DFT results

Task: estimate the r²SCAN result for Pd2SbSe3 (#4).
Answer: volume of the unit cell 252.7 Å³ and number of atoms in the cell 12

Q: What does r2SCAN+U+rVV10 give for BiCoO6Y (#2)?
A: The volume of the unit cell (36 atoms) is 425.2 Å³.

Task: estimate the GGA-PBEsol result for Zr6CAs5 (C2/m).
Answer: volume of the unit cell 447.7 Å³ and number of atoms in the cell 24

Q: What does PET-OMat-S (machine-learned potential) give for AgMg4Pd2Pt (#166)?
A: The volume of the unit cell (hexagonal axes) is 400.1 Å³, the number of atoms in the cell is 24 and the volume per atom is 16.67 Å³.

Q: What does r²SCAN give for Cr2AlB6 (P6/mmm)?
A: The volume of the unit cell (Z = 1) is 71.01 Å³ and the volume per atom is 7.890 Å³.

Q: What does GGA-PBEsol give for GeSi4Sn3 (#215)?
A: The volume of the unit cell is 203.8 Å³, the number of atoms in the cell is 8 and the volume per atom is 25.47 Å³.

Task: estimate the SevenNet-0+D3(BJ) (machine-learned potential) result for GaS (#166).
Answer: volume of the unit cell (hexagonal axes) 259.9 Å³, number of formula units Z 6 and volume per atom 21.66 Å³

Task: estimate the r²SCAN result for CPbSi (#44).
Answer: volume of the unit cell (Z = 4) 226.3 Å³ and volume per atom 18.86 Å³

Q: What does r2SCAN+D3(BJ) give for V4CuAgGa2 (Pm)?
A: The volume of the unit cell (8 atoms) is 109.3 Å³ and the volume per atom is 13.66 Å³.

Q: What does r²SCAN give for Mo2NiPt3 (#59)?
A: The volume of the unit cell (12 atoms) is 173.3 Å³ and the volume per atom is 14.44 Å³.

Q: What does GGA-PBEsol give for BaCdOPo (#186)?
A: The volume of the unit cell is 228.7 Å³ and the number of formula units Z is 2.

Task: estimate the r²SCAN result for CaO6Pb2Ti (#99).
Answer: volume of the unit cell 141.0 Å³ and number of atoms in the cell 10